Computed values

film of crystalline AgNi on HfO2, interfacial oxygen 4.5 nm⁻² | r2SCAN with HSE06 band edges (remark: a learned potential made the glass; doubtful) | hole barrier: 2.586 eV
amorphous GaNbO4 on 4H-SiC | r2SCAN with hybrid band edges (remark: a learned potential made the glass) | hole barrier: 2.409 eV
crystalline AlOs on amorphous HfO2 with 7 O/nm² between them | r2SCAN with HSE06 band edges (remark: a learned potential made the glass; doubtful) | hole barrier: 3.624 eV
film of OsPt on HfO2 | r2SCAN with HSE06 band edges (remark: a learned potential made the glass; doubtful) | hole barrier: 3.02 eV
hexagonal Nb4AlC3(0001)/rhombohedral Bi2Se3(0001) interface | r2SCAN+rVV10 with HSE06 band edges (remark: this method failed a lab check: a barrier's change between two metals on one substrate) | hole barrier: 0.610 eV
crystalline Mo3NbN4 on amorphous ZrO2 with 7 O/nm² between them | r2SCAN with HSE06 band edges (remark: a learned potential made the glass; doubtful) | hole barrier: 2.967 eV
Hf0.6La0.4O1.54N0.17 on a GaN substrate | r2SCAN with hybrid band edges (remark: a learned potential made the glass) | hole barrier: 0.033 eV
film of Mo3Sc on SiO2 | r2SCAN with HSE06 band edges (remark: a learned potential made the glass; doubtful) | hole barrier: 5.574 eV
TiSi2(010) [Cmcm]/tetragonal PbClF(001) interface | r2SCAN+rVV10 with HSE06 band edges (remark: this method failed a lab check: a barrier's change between two metals on one substrate) | hole barrier: 3.65 eV
crystalline MoZn on amorphous HfO2 with 4.5 O/nm² between them | r2SCAN with HSE06 band edges (remark: a learned potential made the glass; doubtful) | hole barrier: 3.263 eV
film of Ag on ZrO2 | r2SCAN with HSE06 band edges (remark: a learned potential made the glass; doubtful) | hole barrier: 3.864 eV
film of NiW on Al2O3 | r2SCAN with HSE06 band edges (remark: a learned potential made the glass; doubtful) | hole barrier: 4.17 eV
film of W3Bi on HfO2 | r2SCAN with HSE06 band edges (remark: a learned potential made the glass; doubtful) | hole barrier: 3.664 eV
film of TiY on SiO2 | r2SCAN with HSE06 band edges (remark: a learned potential made the glass; doubtful) | hole barrier: 6.091 eV
film of CaTl on HfO2 | r2SCAN with HSE06 band edges (remark: a learned potential made the glass; doubtful) | hole barrier: 4.593 eV
film of crystalline MoTaC2 on Al2O3, interfacial oxygen 7 nm⁻² | r2SCAN with HSE06 band edges (remark: a learned potential made the glass; doubtful) | hole barrier: 3.419 eV
film of largely disordered Ba3Zr on Al2O3 | r2SCAN with HSE06 band edges (remark: a learned potential made the glass; doubtful) | hole barrier: 5.463 eV
amorphous Mg0.5Si0.5O0.91N0.39 on 4H-SiC | r2SCAN with hybrid band edges (remark: a learned potential made the glass) | hole barrier: 1.108 eV
film of crystalline Cr3Pt on Al2O3, interfacial oxygen 7 nm⁻² | r2SCAN with HSE06 band edges (remark: a learned potential made the glass; doubtful) | hole barrier: 2.703 eV
cubic Mo3Si(111)/rhombohedral Bi2Se3(0001) interface | r2SCAN+rVV10 with HSE06 band edges (remark: this method failed a lab check: a barrier's change between two metals on one substrate) | hole barrier: 0.848 eV
film of crystalline W3Al on HfSiO4 | r2SCAN with HSE06 band edges (remark: a learned potential made the glass; doubtful) | hole barrier: 4.126 eV